Calculated properties

| Crystal | Symmetry | Theory | Remark | Result |
|---|---|---|---|---|
| Au5Ge2As3 | P-1, No. 2 | r2SCAN+rVV10 | - | unit cell volume (Z = 8) 1635 Å³ |
| NiS2 | C2/c | r2SCAN+rVV10 | - | unit cell volume (Z = 4) 182.4 Å³ |
| CuLuSe2 | R-3m, No. 166 | DFT-LDA | - | unit cell volume (hexagonal axes, 12 atoms) 308.7 Å³ |
| Be2Al2CSe2S | Pmm2 | r2SCAN meta-GGA | - | unit cell volume 128.7 Å³; number of formula units Z 1 |
| GaNi2S3 | Cc, No. 9 | DFT (PBEsol) | - | unit cell volume 399.3 Å³; number of formula units Z 4; volume per atom 16.64 Å³ |
| FePd14Zn | Amm2 | r2SCAN meta-GGA | - | unit cell volume 471.7 Å³; number of formula units Z 2; volume per atom 14.74 Å³ |
| A15 IrTi3 | Pm-3n, No. 223 | r2SCAN+rVV10 | - | unit cell volume 124.2 Å³; number of atoms in the cell 8; volume per atom 15.52 Å³ |
| CsAsCl4 | Cmmm, No. 65 | PET-OMAD-S (machine-learned potential) | - | unit cell volume (12 atoms) 409.8 Å³ |
| ZrVC2 | P4/mmm | DFT (PBEsol) | - | unit cell volume 43.28 Å³; number of formula units Z 1; volume per atom 10.82 Å³ |
| PbSn6Si3 | R3m, No. 160 | HSE06 hybrid DFT | - | unit cell volume (hexagonal axes) 924.2 Å³; number of formula units Z 3; volume per atom 30.81 Å³ |
| Ti3N | P6322, No. 182 | r2SCAN meta-GGA | - | unit cell volume 110.2 Å³; number of formula units Z 2 |
| Al2Ti3La3C2 | Fmmm, No. 69 | PET-MAD-S 1.6 (machine-learned potential) | - | unit cell volume 845.5 Å³; number of atoms in the cell 40; volume per atom 21.14 Å³ |
| AlInBaSi | Cmcm, No. 63 | r2SCAN meta-GGA | - | unit cell volume 420.2 Å³; number of atoms in the cell 16 |
| C11H10Cl2CuIN2S2 | P-1, No. 2 | r2SCAN+rVV10 | - | unit cell volume 789.4 Å³; number of atoms in the cell 58 |
| La3Mg3AuTl2 | P-62m | r2SCAN meta-GGA | - | unit cell volume (Z = 1) 248.7 Å³; volume per atom 27.63 Å³ |
| hcp Hf | P63/mmc | DFT (PBEsol) | - | unit cell volume 43.06 Å³; number of atoms in the cell 2; volume per atom 21.53 Å³ |
| NiGe2O5 | P-1, No. 2 | r2SCAN+U | - | unit cell volume 334.4 Å³; number of atoms in the cell 32; volume per atom 10.45 Å³ |
| LiRb2BrF6 | Pmmn, No. 59 | r2SCAN meta-GGA | - | unit cell volume 330.0 Å³; number of formula units Z 2 |
| Lu3CAs | Cmcm | PET-OMat-S (machine-learned potential) | - | unit cell volume (Z = 4) 403.1 Å³; volume per atom 20.16 Å³ |
| SnGa2MgN4 | Pm, No. 6 | PBE+D3 | doubtful: the cell isn't fully relaxed | unit cell volume (Z = 1) 104.2 Å³; volume per atom 13.03 Å³ |
| Zn2SbI | I-42d | r2SCAN meta-GGA | - | unit cell volume (Z = 4) 496.5 Å³ |
| 4Hb-TaS2 | - | r2SCAN+rVV10 | - | unit cell volume (Z = 4) 232.1 Å³ |
| Cd5S2Se2Te | I-4m2 | DFT (PBEsol) | - | unit cell volume (20 atoms) 559.1 Å³ |
| Hg6Mg2SeSTe6 | R3m, No. 160 | DFT (PBEsol) | - | unit cell volume (hexagonal axes) 1541 Å³; number of formula units Z 3; volume per atom 32.11 Å³ |